First-principles data

When CdSnF6 [R-3] is calculated with r2SCAN, the unit cell volume (hexagonal axes) is 359.8 Å³, the number of formula units Z is 3 and the volume per atom is 14.99 Å³.
When In(SH)S [R3m] is calculated with r2SCAN, the unit cell volume (hexagonal axes) is 254.3 Å³ and the number of atoms in the cell is 12.
When AgK2Se4V [Fddd] is calculated with PBEsol, the unit cell volume (64 atoms) is 1771 Å³.
We ran r2SCAN on TTCP (tetracalcium phosphate) and found that its unit cell volume is 788.4 Å³, its number of formula units Z is 4 and its volume per atom is 13.14 Å³.
We ran HSE06 on Cd3PbSe4 [Pm-3m] and found that its unit cell volume is 196.5 Å³ and its number of formula units Z is 1.
When Au4ClP [R-3m] is calculated with r2SCAN+rVV10, the unit cell volume (hexagonal axes, Z = 6) is 875.2 Å³ and the volume per atom is 24.31 Å³.
We ran r2SCAN+rVV10 on GePRb3Se7 [P-1] and found that its unit cell volume (24 atoms) is 757.7 Å³.
We ran PET-OMat-S (machine-learned potential) on Sn3Ge2SiN8 [Pm] and found that its unit cell volume is 202.6 Å³ and its number of formula units Z is 1.
When Ga9Li8Sr2 [R-3m] is calculated with r2SCAN, the unit cell volume (hexagonal axes, Z = 3) is 1043 Å³.
When NbO12P2SSc [Cc] is calculated with r2SCAN, the unit cell volume is 992.8 Å³ and the number of formula units Z is 4.
When AgCsSiTe3 [P2221] is calculated with r2SCAN+rVV10, the unit cell volume (Z = 2) is 444.1 Å³ and the volume per atom is 37.01 Å³.
We ran r2SCAN on Hg4SSe2Te [P2/m] and found that its unit cell volume is 193.4 Å³, its number of formula units Z is 1 and its volume per atom is 24.17 Å³.
We ran r2SCAN+rVV10 on CuScSe2 [C2/m] and found that its unit cell volume is 326.4 Å³, its number of formula units Z is 4 and its volume per atom is 20.40 Å³.
We ran r2SCAN on Al3Bi3Cd2Se3Zn [Cm] and found that its unit cell volume (Z = 2) is 705.3 Å³.
We ran rSCAN on half-Heusler NiSbTi and found that its unit cell volume (12 atoms) is 206.1 Å³.
We ran r2SCAN on B2 rubidium fluoride and found that its unit cell volume (Z = 1) is 38.48 Å³.
We ran r2SCAN on Si2SrY [Amm2] and found that its unit cell volume (8 atoms) is 196.0 Å³ and its volume per atom is 24.50 Å³.
We ran MACE-MPA-0 (machine-learned potential) on zinc metastannate [C2/m] and found that its unit cell volume is 255.1 Å³, its number of formula units Z is 4 and its volume per atom is 12.76 Å³.
When F5KTi [C2/c] is calculated with r2SCAN, the unit cell volume (Z = 4) is 496.7 Å³ and the volume per atom is 17.74 Å³.
When ordered MgPb2S1.5Se1.5 [Cm] is calculated with PBEsol, the unit cell volume is 583.2 Å³ and the number of atoms in the cell is 24.
We ran PBE+D4 on Li3PSe4 [I-42m] and found that its unit cell volume is 357.9 Å³ and its number of atoms in the cell is 16.
When PbBF4I [F-43m] is calculated with revPBE, the unit cell volume (Z = 4) is 536.2 Å³.
When ScFe2Al2O7 [C2/c] is calculated with PBE+U, the unit cell volume is 622.1 Å³ and the number of formula units Z is 4.
When NaAsSe2 [R-3m] is calculated with r2SCAN, the unit cell volume (hexagonal axes) is 275.5 Å³ and the number of formula units Z is 3.
We ran r2SCAN on B7HfHgSc3 [P-3m1] and found that its unit cell volume is 274.6 Å³ and its number of formula units Z is 2.
We ran LDA on In2AlSb3 [I-4m2] and found that its unit cell volume is 377.2 Å³, its number of atoms in the cell is 12 and its volume per atom is 31.43 Å³.
We ran HSE06 on Cd2CuGaTe4 [I-4] and found that its unit cell volume is 499.8 Å³ and its number of atoms in the cell is 16.
When Hf4TiSSe9 [Cm] is calculated with vdW-DF3-opt1, the unit cell volume is 712.2 Å³ and the number of atoms in the cell is 30.
We ran r2SCAN on B6CeFeMn [Imm2] and found that its unit cell volume (Z = 2) is 164.9 Å³ and its volume per atom is 9.160 Å³.
When CaLa2RhS4O2 [P-1] is calculated with r2SCAN, the unit cell volume (Z = 1) is 197.5 Å³ and the volume per atom is 19.75 Å³.
We ran PBEsol on Al7Nb3Ru2 [Fmmm] and found that its unit cell volume (48 atoms) is 733.9 Å³ and its volume per atom is 15.29 Å³.
We ran r2SCAN on Nb5MoPt4 [P4/mmm] and found that its unit cell volume (10 atoms) is 167.7 Å³.